IrAc2CaO6 [P21/c]; r2SCAN meta-GGA; conventional cell volume (20 atoms) 287.4 Å³; volume per atom 14.37 Å³
SnO [P63mc]; rVV10; conventional cell volume (8 atoms) 143.7 Å³
mercury thiogallate (HgGa2S4) [C2]; r2SCAN meta-GGA; conventional cell volume (Z = 2) 320.1 Å³; volume per atom 22.87 Å³
CoVO7P [P21]; r²SCAN+U; conventional cell volume 254.0 Å³; number of formula units Z 2
Bi2Hf [P4/nmm]; MS-B86bl; conventional cell volume (Z = 2) 159.9 Å³; volume per atom 26.66 Å³
Bi4P2S3 [P-3m1]; DFT-LDA; conventional cell volume (Z = 1) 217.5 Å³; volume per atom 24.16 Å³
PtNi2Al3 [Cmmm]; PET-OMat-S (machine-learned potential); conventional cell volume 156.2 Å³; number of formula units Z 2
norsethite barium magnesium carbonate [R-3c]; r2SCAN meta-GGA; conventional cell volume (hexagonal axes) 732.6 Å³; number of formula units Z 6
LaCuZn2Si [Imm2]; PET-OMat-S (machine-learned potential); conventional cell volume (Z = 2) 184.7 Å³; volume per atom 18.47 Å³
AlZn2Pt [P63/mmc]; BEEF-vdW; conventional cell volume (Z = 2) 129.5 Å³
L12 Ni3Ge; SevenNet-0 (machine-learned potential); conventional cell volume (4 atoms) 45.34 Å³; volume per atom 11.33 Å³
Ca2Na8Rb3H7 [I4/mmm]; r2SCAN meta-GGA; conventional cell volume (40 atoms) 1107 Å³
niobium pentafluoride (NbF5) [C2/m]; DFT (PBEsol) (remark: it relaxed far from the starting structure); conventional cell volume 905.8 Å³; number of atoms in the cell 48
TaAsBr [P-3m1]; PBE+D3(BJ); conventional cell volume (12 atoms) 242.7 Å³
AuCo4Ta [F-43m]; HSE06 hybrid DFT (remark: doubtful); conventional cell volume (24 atoms) 325.9 Å³
GeSi3 [P3m1]; WC; conventional cell volume 82.89 Å³; number of formula units Z 1